DFT results

Au3Pt in I4/mmm by PET-MAD-S 1.6 (machine-learned potential) -> volume of the conventional unit cell 137.2 Å³, number of formula units Z 2
Ti4H in Pm-3m by r2SCAN -> volume of the conventional unit cell 70.60 Å³, number of atoms in the cell 5
rhombohedral Ga₄Al₃PAs₆ in R3m by r2SCAN -> volume of the conventional unit cell (hexagonal axes) 943.2 Å³, number of atoms in the cell 42
tetragonal Sr₃Zr₃In₂N₂ in P4̄m2 by PET-OMat-S (machine-learned potential) -> volume of the conventional unit cell 229.6 Å³, number of atoms in the cell 10